Simulation summary

Q: What does HSE give for Na4NbO5 [P-1]?
A: The calculated direct band gap is 2.47 eV.

Task: estimate the r2SCAN+U+rVV10 result for RbNiCoCl$_{6}$ [P312].
Answer: n-type DOS effective mass 21 m0, N$_{C}$ (300 K) 2.4e+21 per cm³, energy offset of the next same-spin conduction band 0.02 eV, energy separation to the opposite-spin conduction band minimum 0.00 eV, hole eff. mass 6.7 m0 and density of states effective mass of holes 7.6 m0

Task: estimate the r2SCAN+U and HSE06 result for CrVAsO$_{6}$ [P4$_{2}$nm].
Answer: wavenumber of the highest-lying longitudinal polar phonon 825 cm⁻¹

Task: estimate the r2SCAN+rVV10 result for As$_{2}$Te$_{2}$Se [R$\bar{3}$m].
Answer: band-gap shift per unit pressure -31.8 meV/GPa, calculated V(dE_g/dV) 0.99 eV, calculated dE_g^dir/d ln V 3.87 eV and B 31.0 GPa

Q: What does RPA+ on r2SCAN's orbitals give for interstitial S diffusion in corundum Al$_{2}$O$_{3}$ (q = -2) (remark: this method missed its lab check)?
A: The barrier to long-range migration in 3D is 2.36 eV.

Task: estimate the DFT-LDA result for Rb$_{2}$CaZn$_{2}$Se$_{2}$S$_{2}$ [Cm].
Answer: atomic volume 24.8 Å^3/atom

Task: estimate the r2SCAN + spin-orbit coupling result for holes in coulsellite (Na$_{3}$CaMg$_{3}$AlF$_{14}$) (remark: The holes are so heavy that they may hop rather than move in bands, which the calculation assumes).
Answer: S at carrier concentration 1e+18 cm⁻³ and T = 300 K 801 μV/K, S at carrier concentration 1e+19 cm⁻³ and T = 300 K 602 μV/K, S at carrier concentration 1e+20 cm⁻³ and T = 300 K 404 μV/K and S at carrier concentration 1e+21 cm⁻³ and T = 300 K 206 μV/K

Task: estimate the rev-vdW-DF2 result for BSe [Fmm2].
Answer: calculated min. direct gap 2.956 eV

Q: What does HSE06 + spin-orbit coupling give for a Ge$_{0.3125}$Si$_{0.6875}$/Ge heterostructure grown on Si(001)?
A: The conduction-band offset (Ge minus Ge0.3125Si0.6875) is 0.291 eV, the valence-band offset (Ge0.3125Si0.6875 minus Ge) is -0.731 eV, the calculated energy gap of Ge0.3125Si0.6875 is 0.896 eV and the calculated energy gap of Ge is 0.455 eV.

Task: estimate the r²SCAN result for ZrPdPtZn [I$\bar{4}$m2].
Answer: atomic volume 16.1 Å^3/atom

Task: estimate the HSE06 + spin-orbit coupling result for electrons in the conduction band of RbBe$_{2}$(BO$_{3}$)F$_{2}$ [R32].
Answer: S at carrier concentration 1e+18 cm⁻³ and T = 900 K -559 μV/K, S at carrier concentration 1e+19 cm⁻³ and T = 900 K -362 μV/K and S at carrier concentration 1e+20 cm⁻³ and T = 900 K -176 μV/K

Task: estimate the r2SCAN+rVV10 result for the K(110)–scheelite-type SrMoO$_{4}$(112) interface (remark: this method failed its lab check).
Answer: interfacial cleavage energy 0.59 J/m², effective work of adhesion min(W$_{sep}$, 2γ_metal) 0.26 J/m² and contact angle 0 deg

Task: estimate the HSE06 + spin-orbit coupling result for K$_{5}$CuSb$_{2}$ [R$\bar{3}$m].
Answer: 900 K thermoelectric power (TEP) without doping -696 μV/K

Q: What does HSE06 + spin-orbit coupling give for an AlSb$_{0.9375}$As$_{0.0625}$/GaSb heterostructure grown on GaSb(110)?
A: The conduction-band offset (GaSb minus AlSb0.9375As0.0625) is -0.413 eV, the valence-band offset (AlSb0.9375As0.0625 minus GaSb) is -0.475 eV, the calculated energy gap of AlSb0.9375As0.0625 is 1.48 eV and the calculated energy gap of GaSb is 0.593 eV.

Task: estimate the r²SCAN result for Gd8Ti7O24 [P-1].
Answer: enthalpy of formation -3.53 eV/atom

Q: What does r²SCAN give for crystalline HfYN2 on amorphous HfSiO4 (remark: a learned potential made the glass; this method failed its lab check)?
A: The Φ$_{m}$,eff is 3.667 eV.